Calculated properties

Mn5(TeO3)4Cl2 (P21/c) by r²SCAN+U+rVV10 -> Vzz at the Cl nucleus -4.42 ×10²¹ V/m², Cl-site field-gradient asymmetry parameter 0.87, magnitude of CQ(Cl) 8.73 MHz, highest Cl NQR frequency 4.89 MHz
Zn3SeS2 (Cc) by r²SCAN -> average phonon frequency of the Zn atoms 149 cm-1, average phonon frequency of the Se atoms 167 cm-1, average phonon frequency of the S atoms 273 cm-1